Calculated properties

Crystal & Space group & Case & Functional & Electronic specific heat coefficient [mJ/(mol K²)] \\
\hline
ScNbMnFe & P4/nmm & - & PBEsol+DMFT & 16.164 \\
Ru$_{2}$Cu & I4/mmm, no. 139 & - & PBEsol+DMFT & 5.991 \\
PbTiS$_{2}$Se$_{2}$ & P3m1, no. 156 & same cell size and shape as SnTiS$_{2}$Se$_{2}$ & PBEsol+DMFT & 2.382 \\
Ti$_{2}$Cr$_{2}$C$_{3}$ & R$\bar{3}$m, no. 166 & same cell size and shape as Ti$_{2}$Mo$_{2}$C$_{3}$ & PBEsol+DMFT & 44.765 \\